First-principles data

crystal  space group  method  result  experimental value
tetragonal ordered Hg0.25Zn0.75O  P-4m2, No. 115  MACE-MPA-0 (machine-learned potential)  bulk modulus 115 GPa  -
CaTiO3  R3c  DFT-HSE06  calculated direct band gap 4.49 eV  CaTiO3 (orthorhombic perovskite, Pnma): smallest direct gap 3.5 eV (Gamma-Gamma, approximate)
orthorhombic Ru7TiO16  Immm, No. 71  DFT-r2SCAN  V/N 10.5 A^3/atom  -
trigonal V3Ta6O11  P-3m1, No. 164  r2SCAN+U  largest atom-resolved magnetic moment 2.18 μ_B; magnetization 0.00 T; energetic preference for ferromagnetism over the lowest-lying alternative ordering -143 meV per magnetic atom  -